Simulation summary

Hf2Ru (P4/mmm), (110) surface, 4.5 Å film; vdW-DF3-opt1; electron work function: 4.10 eV
(101) Mg₄CuGa surface (I422), top layer a half-occupied layer of Mg, then Mg and Cu; DFT (r2SCAN); electron work function: 3.66 eV
YScAuAg (P4mm), (110) surface, 4.9 Å film; DFT (PBEsol); electron work function: 3.44 eV
(101) Ti₄CrGe₃ surface (I4/mcm), 4.4 Å thick film; DFT (r2SCAN); electron work function: 3.99 eV
(100) Sr₁₁In₇ surface (Fm3̄m), top layer In, then 4 In; DFT (r2SCAN); electron work function: 3.33 eV
(123̄2) Rh₂H₃ surface (R3̄c); DFT (r2SCAN); electron work function: 5.28 eV
(311̄) Zr₂CoSi₂ surface (C2/m); r2SCAN+rVV10; electron work function: 4.14 eV
(213) Pd₂CuGa surface (I4/mmm); DFT (PBEsol); electron work function: 4.68 eV